Computed values

DFT (LDA) run on triiron silicide [Pm-3n, No. 223] finished: total magnetic moment per formula unit = 5.91 μB
DFT-PBEsol run on IrZrCa2Sr3 [P4/nmm, No. 129] finished: total magnetic moment per formula unit = 0.00 μB
DFT (r2SCAN) run on Fe2SiB2 [P4/mbm, No. 127] finished: total magnetic moment per formula unit = 3.19 μB
DFT (r2SCAN) run on In2Ni2La [I4/mmm, No. 139] finished: total magnetic moment per formula unit = 0.00 μB
DFT-PBEsol run on NdH2O2Cl [P21/m] (remark: other calculations of this phase find no net moment) finished: total magnetic moment per formula unit = 3.0 μB
DFT (r2SCAN) run on InCoRh2 [I4/mmm, No. 139] (remark: doubtful: the cell isn't fully relaxed; another spin order may be lower) finished: total magnetic moment per formula unit = 2.95 μB
DFT (r2SCAN) run on Mn2VTiS8 [P-1, No. 2] (remark: another spin order may be lower) finished: total magnetic moment per formula unit = 7.02 μB
r2SCAN+rVV10 run on AmLaCl4 [C2/c, No. 15] finished: total magnetic moment per formula unit = 0.00 μB